Within r2SCAN+rVV10, CsGdTe₄ in P4/nbm, no. 125 is found to have an electron effective mass m* of 0.77 m0.
InO₄Rb₂Tl in P2/m, no. 10 was studied in r2SCAN, where its average volume per atom equals 16.2 Å^3/atom.
Within r2SCAN, Sr2AgGa in P21/m is found to have a bare Drude plasma energy of 2.70 eV, a minimum unscreened ħω_p over polarizations of 1.55 eV, a lowest plasmon energy ħω_pl of 9.56 eV, a plasmonic FOM (−Re ε/Im ε) at 633 nm of 0.52, a solar absorptivity of the opaque material of 41 % and a fraction of daylight transmitted by a 10-nm-thick film of 46 %.
amorphous Ge30Te38Se32 was studied in r2SCAN+rVV10 (remark: a learned potential made the glass), where its density equals 4.880 g/cm3, its E-modulus equals 18.458 GPa, its average CN equals 2.613, its average bond length equals 2.530 angstrom and its E_form equals -0.061 eV per atom.
CsIn₅S₈ in C2/m, no. 12 (at 300 K) was studied in r2SCAN, where its phonon thermal conductivity in the a direction inside one 100 nm grain equals 0.55 W/m·K, its b-axis κph within one 100 nm crystallite equals 1.0 W/m·K and its lattice thermal conductivity along the c axis within a single 100 nm grain equals 0.51 W/m·K.
RbVTe3 in C2221 was studied in r2SCAN, where its lowest zone-center optical phonon frequency (negative if imaginary) equals 27.42 cm⁻¹.
CsK₃O₃Zn in Cc, no. 9 was studied in r2SCAN, where its average volume per atom equals 21.7 Å^3/atom.
Within HSE06 + spin-orbit coupling, the ZnₓCd₁₋ₓSe (x = 0.375)/Hg₀.₁₈₇₅Zn₀.₁₈₇₅Cd₀.₁₈₇₅Mg₀.₄₃₇₅S₀.₁₈₇₅Se₀.₈₁₂₅ heterojunction (substrate: InP(001)) is found to have a CBM of Hg₀.₁₈₇₅Zn₀.₁₈₇₅Cd₀.₁₈₇₅Mg₀.₄₃₇₅S₀.₁₈₇₅Se₀.₈₁₂₅ relative to Zn₀.₃₇₅Cd₀.₆₂₅Se of 0.112 eV, a VBM of Zn₀.₃₇₅Cd₀.₆₂₅Se relative to Hg₀.₁₈₇₅Zn₀.₁₈₇₅Cd₀.₁₈₇₅Mg₀.₄₃₇₅S₀.₁₈₇₅Se₀.₈₁₂₅ of 0.287 eV, a calculated energy gap of Zn₀.₃₇₅Cd₀.₆₂₅Se of 1.62 eV and a calculated energy gap of Hg₀.₁₈₇₅Zn₀.₁₈₇₅Cd₀.₁₈₇₅Mg₀.₄₃₇₅S₀.₁₈₇₅Se₀.₈₁₂₅ of 2.02 eV.
Ba₂Mo₂N₅ in C2/m, no. 12 was studied in r2SCAN, where its interband contribution to ε2 at 3 eV equals 3.8 and its interband contribution to ε2 at 5 eV equals 6.7.
The (010) surface of GaPrTe₂ in Cmcm, no. 63 was studied in r2SCAN+rVV10, where its surface energy per unit area equals 0.49 J/m².
Within r2SCAN, FeNiSb₂Zr₂ in R3m, no. 160 (at 300 K) is found to have a lattice thermal conductivity (κl) along [100] of 16 W/m·K, a κ_lat (b axis) of 16 W/m·K and a κL,c of 16 W/m·K.
MnO₅Ti₂ in C2/c, no. 15 was studied in r2SCAN+U, where its E above hull equals 35 meV per atom and its density equals 4.34 g/cm3.
Within r2SCAN with HSE06 band edges, interstitial H in MgZnSeS in P3m1 (in the growth that favours it most) is found to have a defect formation energy ΔHD,q (q = +1, EF = EV) of -0.03 eV and a defect formation energy ΔHD,q (q = -1, EF = EV) of 3.81 eV.
Gd₄Te₇ in P2, no. 3 was studied in r2SCAN+rVV10, where its density equals 7.59 g/cm3, its decomposition energy (negative if stable) equals -2 meV per atom and its atomization energy per atom equals 4.67 eV per atom.
B₃H₁₂La in Fm3̄c, no. 226 was studied in r2SCAN, where its average volume per atom equals 12.4 Å^3/atom.
The (010) surface of CsDySe₃Zn in Cmcm, no. 63 (terminated by Cs over 2 Se, from the bulk band edges) was studied in r2SCAN+rVV10 (remark: 4f levels left out), where its surface electron affinity χ equals 0.84 eV.